{"compound": "Al8C2S3O5", "space_group": "P1, triclinic", "method": "r²SCAN", "unit-cell volume [Å³]": 260.5, "number of formula units Z": 1}
{"compound": "LiMg2NS", "space_group": "P4/mmm", "method": "r²SCAN", "unit-cell volume (5 atoms) [Å³]": 66.61}
{"compound": "Sc4Au6CuAg", "space_group": "I4mm, tetragonal", "method": "vdW-DF3-opt2", "unit-cell volume (24 atoms) [Å³]": 427.8}
{"compound": "HfZrTi2Ni4Ge4", "space_group": "Pm, monoclinic", "method": "r2SCAN+rVV10", "unit-cell volume (12 atoms) [Å³]": 186.9}